When monoclinic NiPtPd$_{8}$Bi$_{2}$ (C2/m, No. 12) (at 4.5 GPa) is calculated with DFT-r2SCAN, the d$_{max}$ from Ni to its first coordination shell is 2.820 Å and the relative volume variation is -2.572 %.